| formula | symmetry | method | result |
|---|---|---|---|
| triclinic Cd₄Rb₄O₂SeS₃ | P1 | MACE-MPA-0 (machine-learned potential) | cell volume (Z = 1) 376.5 Å³ |
| orthorhombic Yb₂La₂Te₅ | Pnma | r2SCAN+rVV10 | cell volume (36 atoms) 1180 Å³ |
| rhombohedral Al₂Ga₃In₂As₇ | R3m | PET-OMat-S (machine-learned potential) | cell volume (hexagonal axes, Z = 3) 1065 Å³ |
| tetragonal Pt₂Mg₃Sc₃ | P4/mmm | DFT (r2SCAN) | cell volume (8 atoms) 163.3 Å³ |
| tetragonal Ni₄Pd₃Mn | I4/mmm | PET-OMat-S (machine-learned potential) | cell volume 206.2 Å³; number of atoms in the cell 16 |
| orthorhombic WSiO₄ | Pnna | MACE-MPA-0 (machine-learned potential) | cell volume 330.7 Å³; number of atoms in the cell 24; volume per atom 13.78 Å³ |
| trigonal HfSSe | P3m1 | SevenNet-l3i5+D3(BJ) (machine-learned potential) | cell volume (3 atoms) 69.03 Å³; volume per atom 23.01 Å³ |
| rhombohedral Mg₄N₂S | R3̄m | r2SCAN+rVV10 | cell volume (hexagonal axes, 21 atoms) 320.0 Å³ |
| YIrSn2 | Cmcm | DFT (r2SCAN) | cell volume 349.6 Å³; number of formula units Z 4 |
| rhombohedral Ca₆Sr | R3̄ | DFT (PBEsol) | cell volume (hexagonal axes) 876.6 Å³; number of atoms in the cell 21 |
| orthorhombic AlGaNP | Pmm2 | PET-MAD-S 1.6 (machine-learned potential) | cell volume (4 atoms) 60.36 Å³; volume per atom 15.09 Å³ |
| bcc Au | - | CHGNet 0.3.0 (machine-learned potential) | cell volume 36.37 Å³; number of atoms in the cell 2 |